Computed values

| compound | symmetry | system | functional | remark | result |
|---|---|---|---|---|---|
| Cr2Ta2C3 | R-3m, rhombohedral | without spin polarization | r2SCAN meta-GGA | - | formation energy from the elements -0.3 eV atom⁻¹ |
| tripotassium hexafluorogallate | R-3, rhombohedral | - | HSE06 hybrid DFT | - | calculated band gap E_g 8.4 eV |
| FeAs4 | C2221, orthorhombic | substitutional tellurium impurity at the arsenic site, Wyckoff position 8c at (0.18, 0.19, 0.62), growth conditions giving the defect its lowest formation energy | r2SCAN with HSE06 band edges | - | charge-state +1 formation energy (E_F at the VB maximum) -0.28 eV; charge-state 0 formation energy (E_F at the VB maximum) 1.21 eV |
| Bi4Au3Y3 | I-43d, cubic | at T = 300 K | r2SCAN+rVV10 | - | percentage ratio of third-order to harmonic forces under classical thermal sampling 20; percent of heat-carrying phonon scattering due to four-phonon processes 5; coherences' conductivity κ_C as a percentage of total lattice thermal conductivity 10 |
| Zr3RuCd2 | P4/mmm | - | r2SCAN meta-GGA | - | formation energy from the elements -0.3 eV atom⁻¹ |
| Co2Y5B6 | R-3m, rhombohedral | - | r2SCAN meta-GGA | - | mean imaginary part of the interband dielectric function from 800 to 2500 nm 17 |
| C15H15NO | P21 | - | r2SCAN+rVV10 | - | E_hull 196 meV per atom; cohesive energy 5.00 eV atom⁻¹; ρ 1.29 g/cm3 |
| Al2Ag | P4/nmm, tetragonal | - | r2SCAN meta-GGA | - | calculated band gap E_g 0.0 eV |
| AlCo6Fe5 | Immm, orthorhombic | (011)-oriented surface, top layer half a layer of Al, then Co | r2SCAN meta-GGA | - | mean in-plane tensile surface stress 2.1 N/m |
| FeTi5P6O24 | P1, triclinic | - | r2SCAN+U shifted to the HSE06 gap | - | refractive index n for 589 nm light polarised at 33° to the c axis 1.17; index of refraction at 589 nm along a principal axis tilted 54° from b 1.78; principal refractive index at 589 nm (58° from a) 1.80 |
| Al7BN8 | Cm, monoclinic | substitutional vanadium impurity at the aluminum site, on the 4b lattice site at 0.34, 0.24, 0.17 | r2SCAN with HSE06 band edges | - | zero-phonon transition energy for hole capture by the q = 0 defect 2.61 eV; structural relaxation energy after a defect of charge 0 captures a hole 0.80 eV; avg. phonon energy (h⁺ capture at q = 0) 84 meV; lower-bound estimate of the Huang–Rhys parameter S for hole trapping in charge state 0 9.5; PL peak position for radiative hole capture by the 0 charge state 1.80 eV |
| Au4ScLa | P4/mmm, tetragonal | - | r2SCAN meta-GGA | - | free-carrier plasma energy without interband screening 4.21 eV; lowest plasmon energy 10.93 eV; Q_LSP (−ε′/ε″) at 633 nm 0.08; solar absorptance of an opaque sample 45 %; visible transmittance T_vis at a film thickness of 10 nm 32 %; spectral width of the indefinite-permittivity range 0.00 eV |
| GaSbSeTe2 | C2/m, monoclinic | - | rVV10 | - | lowest zone-center optical phonon frequency (negative if imaginary) 21.07 cm⁻¹ |
| CuIn0.5B0.5Se2 | I-42d, tetragonal | configurationally random alloy | r2SCAN meta-GGA | - | alloy mixing energy E_mix 53.1 meV per atom; regular solution parameter Ω 0.849 eV per shared site; ρ 5.76 g/cm3; excess volume relative to Vegard's law 0.0 % |
| GaPtScY | Amm2, orthorhombic | - | r2SCAN meta-GGA | - | interband contribution to ε_2 at 0.5 eV 56; interband contribution to ε_2 at 0.75 eV 59; interband contribution to ε_2 at 1 eV 38; interband contribution to ε_2 at 1.25 eV 32; interband contribution to ε_2 at 1.5 eV 23; interband contribution to ε_2 at 2 eV 16 |
| half-Heusler IrNbGe | - | positive charge carriers (holes) | r2SCAN + spin-orbit coupling | The undoped crystal's own electrons and holes change the coefficient by 10 μV/K or more up to 10¹⁹ per cm³ at 900 K, and the second set's often at heavier doping and lower temperature too. Those values hang on the gap, and on giving electrons and holes the same relaxation time. HSE06 gives these bands a gap of 1.27 eV | thermopower at 900 K for a doping level of 1e+18 cm⁻³ 18 μV/K; thermopower at 900 K for a doping level of 1e+19 cm⁻³ 565 μV/K; thermopower at 900 K for a doping level of 1e+20 cm⁻³ 415 μV/K; thermopower at 900 K for a doping level of 1e+21 cm⁻³ 228 μV/K |
| SnHfO4 | Pm, monoclinic | - | r2SCAN meta-GGA | doubtful: the cells may differ in a second way, such as a distortion that only some of them made, so their differences needn't come from the stated change | electron effective mass 0.33 m₀ |
| Zn8S3SeTe4 | P3m1, trigonal | - | r2SCAN meta-GGA | - | directionally averaged hole effective mass (harmonic mean) 0.295 m₀ |
| Hg2P2Se6 | C2/c, monoclinic | - | r2SCAN+rVV10 shifted to the HSE06 gap | - | RI (λ = 589 nm, ⊥ ab plane) 2.94; refractive index n_a at 589 nm 3.56; refractive index n_b at 589 nm 3.61 |
| Cr3AlZn2S8 | R-3m, rhombohedral | at T = 300 K | r2SCAN meta-GGA | - | phonon frequency at 50% of cumulative κ_lat (grain size 100 nm) 88 cm⁻¹; phonon frequency at 90% of cumulative κ_lat (grain size 100 nm) 194 cm⁻¹ |
| K3CO3F | R-3c, rhombohedral | fluorine vacancy defect, under the most favorable growth conditions for the defect | r2SCAN with HSE06 band edges | - | charge-state +1 formation energy (E_F at the VB maximum) -2.89 eV; charge-state 0 formation energy (E_F at the VB maximum) 0.94 eV; charge-state -1 formation energy (E_F at the VB maximum) 6.71 eV |
| In3Co | P42/mnm, tetragonal | - | SCAN+rVV10 | - | DOS within ~0.4 eV of E_F 0.411 states/eV per atom |
| LaPdSn | P-62m | - | Eliashberg theory (on r2SCAN's linear response, with PBEsol's spin-orbit correction) | - | electronic heat capacity coefficient calculated with r2SCAN, after any correction for spin-orbit interaction 2.03 mJ/(mol K²); anisotropic Migdal–Eliashberg critical temperature T_c (r²SCAN, SOC-corrected where applicable) 0.0 K; electron-phonon mass enhancement parameter λ at the r2SCAN level, after any spin-orbit coupling correction 0.17; superconducting critical temperature T_c (isotropic Migdal–Eliashberg, r2SCAN, with any spin–orbit coupling correction) 0.0 K; product λ⟨ω²⟩ of EPC constant and mean square phonon frequency 22.8 meV²; logarithmic average phonon frequency ω_log in r2SCAN, including any spin-orbit correction 10.5 meV |
| MnKP | P4/nmm, tetragonal | at T = 600 K | r2SCAN meta-GGA | - | lattice thermal conductivity 3.7 W/(m·K); κ_L (isotopically pure) 3.7 W/(m·K); lattice thermal conductivity at a grain size of 100 nm 2.8 W/(m·K); thermal diffusivity due to phonons 2.0 mm²/s; C_V per unit volume 1.79 MJ/(m³ K); anharmonic phonon line width in % of frequency (heat-capacity-weighted average) 3.2 |
| ScCuBaTe2Se | Cmcm, orthorhombic | substitutional nitrogen impurity at the tellurium site | HSE06 hybrid DFT | - | acceptor ionization energy (−1/0) 0.01 eV; acceptor level (−1/0) below E_c 1.00 eV |
| C16H13IN2O | P-1 | - | r2SCAN+rVV10 | - | E_hull 240 meV per atom; cohesive energy 5.11 eV atom⁻¹; ρ 1.85 g/cm3; heat of formation with spin-orbit effects included -0.032 eV atom⁻¹ |
| Ca2BiGaO6 | P21/c | Ga on Bi's site, in equilibrium with the phases into which the crystal would decompose | r2SCAN with HSE06 band edges | - | formation energy (E_F = E_g/2) 2.07 eV |
| Ga2Mg2SeS4 | P-3m1, trigonal | - | r2SCAN+rVV10 | - | root-mean-square displacement of magnesium along the c axis at 298 K 0.110 Å; root-mean-square displacement of magnesium perpendicular to the c axis at 298 K 0.105 Å; root-mean-square displacement of gallium along the c axis at 298 K 0.099 Å; root-mean-square displacement of gallium perpendicular to the c axis at 298 K 0.095 Å; root-mean-square displacement of selenium along the c axis at 298 K 0.091 Å; root-mean-square displacement of selenium perpendicular to the c axis at 298 K 0.091 Å |
| GaZn3In4Zr8 | I4/mmm, tetragonal | - | PET-OMat-S (machine-learned potential) | - | lowest zone-center optical phonon frequency (negative if imaginary) 76.51 cm⁻¹ |
| 1T-VSe2 | P-3m1 | - | r2SCAN+rVV10 | - | total magnetic moment per atom 0.4 Bohr magnetons per atom |
| 2H-CuAlO2 | P63/mmc | As substituting for Al, 1 in 8 | r2SCAN+rVV10 | doubtful: it includes the strain energy of another functional's geometry | energy of substitution 8.0 eV |
| CsSnSe3 | P-1 | at 300 K | r2SCAN+rVV10 | - | κ-weighted median phonon group velocity for transport along the most conductive direction 1.2 km s⁻¹; median τ of heat-carrying phonons along the κ_max direction 6.8 ps |